Simulation summary

Formula, Symmetry, Method, Remark, Hill-averaged shear modulus GH [GPa], Isotropic Young's modulus in the Voigt–Reuss–Hill (VRH) scheme [GPa], Hill-averaged Poisson ratio, "Hardness (Vickers, empirical estimate) [GPa]", Longitudinal sound speed in the polycrystalline material [km/s], Polycrystalline shear wave velocity [km/s]
Al3Ga4N4As3, Imm2, MACE-MPA-0 (machine-learned potential), doubtful: it relaxed to a cell whose proportions differ from the given one's by over 8%, 37.64, 99.72, 0.325, 5.683, 5.475, 2.789